| compound | space group | system | observed | theory | remark | theoretical energy band gap [eV] |
|---|---|---|---|---|---|---|
| Ta6W | R-3 | - | - | vdW-DF2 | - | 0.0 |
| orthorhombic Cd3 S1 Se2 | Cmc2_1 | at the lattice parameters of Hg3SSe2 | - | DFT (LDA) | - | 0.5 |
| trigonal As6 Ga2 Sb3 Sc1 | P3m1 | - | - | HSE06+D3(BJ) | - | 0.0 |
| monoclinic Ca4 I4 Si1 | C2/m | - | - | DFT-HSE06 | - | 1.1 |
| triclinic Cd1 Pb5 S2 Se4 | P1 | - | - | DFT-r2SCAN | - | 0.8 |
| monoclinic K3PaV2S6 (potassium protactinium vanadium sulfide) | C2/m | - | - | DFT-HSE06 | - | 2.4 |
| BiOTeSe2 | P4/nmm | - | - | DFT-HSE06 | - | 0.0 |
| orthorhombic InSe (indium monoselenide) | Pnnm | at the lattice parameters of InS | unstrained InSe (phase not stated): band gap = 1.23 eV (single crystal, 298 K, indirect) | SG4 | doubtful: it relaxed to a cell whose proportions differ from the given one's by over 8% | 0.0 |
| orthorhombic Fr3PaTe4 (francium protactinium telluride) | Cmmm | - | - | r2SCAN+rVV10 | - | 0.8 |
| orthorhombic Ca-In-Sn compound Ca2In3Sn3 | Pmmm | - | - | DFT-r2SCAN | - | 0.0 |
| monoclinic In3AlS6 (indium aluminum sulfide) | Cm | - | - | HSE06+D3(BJ) | - | 1.5 |
| monoclinic As1 In3 P2 | C2/m | - | - | HSE12 | - | 1.2 |